Calculated properties

Calculations on AlCu2GaTe4 (space group I-4) with DFT (PBE) yield a volume of the unit cell of 451.5 Å³ and a number of formula units Z of 2.

Calculations on AlBe2Nb2 (space group P4/mbm) with r2SCAN meta-GGA yield a cell volume V of 134.6 Å³ and a number of atoms in the cell of 10.

With r2SCAN+rVV10, we obtain for Ge2Sb5Sn2 (space group R3m) a conventional cell volume (hexagonal axes, 54 atoms) of 1615 Å³ and a volume per atom of 29.91 Å³.

Calculations on HfZrSbAs (space group P63mc) with r2SCAN meta-GGA yield a cell volume V of 176.3 Å³ and a number of formula units Z of 2.

Calculations on BiI (space group P63/mmc) with PBE+D3(BJ) yield a unit-cell volume (4 atoms) of 184.1 Å³.

Calculations on CoNi2Si6 (space group Immm) with DFT (PBEsol) yield a volume of the unit cell of 228.6 Å³, a number of atoms in the cell of 18 and a volume per atom of 12.70 Å³.

Calculations on Ge2PbSSe2 (space group Imm2) with SOGGA11 (remark: doubtful: it relaxed to a cell whose proportions differ from the given one's by over 8%) yield a unit cell volume (12 atoms) of 269.1 Å³ and a volume per atom of 22.42 Å³.

Calculations on As2Ga2Li (space group Cmmm) with DFT-LDA yield a unit cell volume (Z = 2) of 176.1 Å³.